DFT results

Nb₄Ru₅Zn (space group P4/mmm, #123)
functional: r2SCAN
average interband ε₂ between 800 and 2500 nm: 40

MnSi2 (space group P4/mmm)
functional: HSE06
density of states N(E) averaged over approximately EF ± 0.2 eV: 0.128 states/eV per atom
electron spin polarization in an energy window around EF: -66.54 %
G_Hill: 89.30 GPa
VRH Young's modulus: 231.5 GPa
elastic modulus C11: 271.2 GPa
elastic modulus C12: 176.4 GPa

KCeP₄O₁₂ (space group P2₁, #4)
functional: HSE06
calculated energy gap: 4.87 eV

WRhPt3 (space group C2/c)
functional: r2SCAN
partial DOS of W 5d states at EF per eV and W atom: 0.74
partial DOS of Rh 4d states at EF per eV and Rh atom: 1.19
partial DOS of Pt 5d states at EF per eV and Pt atom: 0.63

CsSrRhO₃ (space group C2/m, #12)
functional: r2SCAN
Drude plasma frequency: 1.78 eV
Fermi-surface rms average of vF: 2.66 ×10⁵ m/s
ρ0λ product: 53.7 ×10⁻¹⁶ Ω m²
minimum plasma energy ħω_p: 0.04 eV
largest principal plasma frequency: 3.09 eV
resistivity–mean free path product along the best axis: 17.9 ×10⁻¹⁶ Ω m²

RaAg₂GeSe₄ (space group I222, #23)
functional: r2SCAN+rVV10
average volume of silver atoms by Bader partitioning: 22.9 Å^3
average volume of radium atoms by Bader partitioning: 30.8 Å^3
average volume of germanium atoms by Bader partitioning: 15.1 Å^3
average volume of selenium atoms by Bader partitioning: 31.7 Å^3

LiCdBO3 (space group P-6), at 300 K
functional: r2SCAN
κ-weighted median phonon group velocity for transport along the most conductive direction: 2.9 km s⁻¹
median lifetime of phonons carrying heat along the best-conducting direction: 7.6 ps

Li₃PaTe₄ (space group P2/c, #13)
functional: r2SCAN+rVV10
shortest Pa–Te bond length: 2.91 Å
shortest Li–Te bond length: 2.93 Å

Rh(110)/YPO₄(100)
functional: r2SCAN+rVV10 with HSE06 band edges
remark: this method failed a lab check: a barrier's change between two metals on one substrate
ΦBn: 3.63 eV
ΦBp: 4.24 eV

Ca4NiO6 (space group R-3c), interstitial Ca
functional: r2SCAN with HSE06 band edges
remark: further charges may be stable
number of unpaired electrons (q = +2): 0.00
number of unpaired electrons (q = +1): 1

Ni₂Sc₂O₇ (space group Fd-3m, #227), nickel antisite on the scandium site (NiSc), Δμ from equilibrium with the host's decomposition products
functional: r2SCAN with HSE06 band edges
defect formation energy at mid-gap: 1.25 eV

MgGaF₅ (space group P2₁2₁2₁, #19), T/K = 600
functional: r2SCAN
grain-interior phonon thermal conductivity parallel to a at 100 nm grain size: 2.3 W/m·K
intragranular κ_lat along the b axis (grain size 100 nm): 2.4 W/m·K
lattice thermal conductivity κL of an individual 100 nm crystallite along the c axis: 1.6 W/m·K

SrPdSi (space group P2₁/c, #14)
functional: r2SCAN
average volume of strontium atoms by Bader partitioning: 19.7 Å^3
average volume of palladium atoms by Bader partitioning: 26.0 Å^3
average volume of silicon atoms by Bader partitioning: 23.4 Å^3

In₂Sn₃Br₈ (space group C2/m, #12)
functional: r2SCAN + spin-orbit coupling
SOC-induced valence-band spin splitting: 0.00 meV
spin-splitting coefficient αVB: 0.00 eV Å
magnitude of the conduction-band spin splitting: 0.00 meV
conduction-band spin-splitting coefficient α: 0.00 eV Å

melt-quenched amorphous (ZnO)₀.₅(GeO₂)₀.₂₆(SiO₂)₀.₂₄
functional: r2SCAN+rVV10
remark: a learned potential made the glass
optical dielectric constant: 3.15
static relative permittivity: 9.20

MgCdZn₂Se₄ (space group I-42m, #121), vacancy on the cadmium sublattice (VCd), defect formation energy minimized over growth conditions
functional: r2SCAN+rVV10 with HSE06 band edges
remark: further charges may be stable
defect formation energy at mid-gap: 1.61 eV

Ru2Pd3Sb5 (space group C2/m)
functional: r2SCAN+rVV10
calculated energy gap: 0.00 eV

MgZrAg (space group P4/nmm, #129)
functional: mTASK
density of states N(E) averaged over approximately EF ± 0.2 eV: 0.283 states/eV per atom

YMgPt2Ge2 (space group P-3m1)
functional: r2SCAN
ε2^inter(0.5 eV): 20
ε2^inter(0.75 eV): 31
ε2^inter(1 eV): 25
ε2^inter(1.25 eV): 17
ε2^inter(1.5 eV): 16
ε2^inter(2 eV): 9.6

Zr₂VTe₄ (space group C2/m, #12)
functional: r2SCAN+rVV10
bulk elastic modulus: 57 GPa

melt-quenched amorphous Ge₅Te₈₉Se₆
functional: r2SCAN+rVV10
remark: a learned potential made the glass; this method failed its lab check; its conductivities tend to be low
Allen-Feldman thermal conductivity at 100 K: 0.132 W/m·K
Allen-Feldman thermal conductivity at 150 K: 0.136 W/m·K
Allen-Feldman thermal conductivity at 200 K: 0.138 W/m·K
Allen-Feldman thermal conductivity at 250 K: 0.138 W/m·K
Allen-Feldman thermal conductivity at 400 K: 0.139 W/m·K
Allen-Feldman thermal conductivity at 500 K: 0.139 W/m·K

Ca₄SnSb (space group P4/mmm, #123)
functional: r2SCAN
total magnetic moment per atom: 0.00 μB per atom

NbPd₁₂Zn₃ (space group P4/mmm, #123)
functional: r2SCAN
Drude plasma frequency: 3.58 eV
Fermi-surface rms average of vF: 2.89 ×10⁵ m/s
ρ0λ product: 13.4 ×10⁻¹⁶ Ω m²
minimum plasma energy ħω_p: 2.53 eV
largest principal plasma frequency: 4.01 eV
resistivity–mean free path product along the best axis: 11.0 ×10⁻¹⁶ Ω m²

trihafnium tetranitride (space group Fd-3m, #227)
functional: r2SCAN
ratio of bulk modulus to shear modulus: 2.23
longitudinal elastic wave velocity (vl): 5.88 km s⁻¹
transverse acoustic velocity: 3.11 km s⁻¹
mean acoustic wave velocity: 3.48 km s⁻¹
θD: 438 K
minimum lattice thermal conductivity: 1.2 W/m·K